First-principles data

| formula | space group | theory | reflectance (450 nm) [%] | reflectance (550 nm) [%] | reflectance (633 nm) [%] | reflectance (650 nm) [%] |
|---|---|---|---|---|---|---|
| orthorhombic Ga2AgLa | Cmcm, no. 63 | r2SCAN | 54 | 59 | 58 | 58 |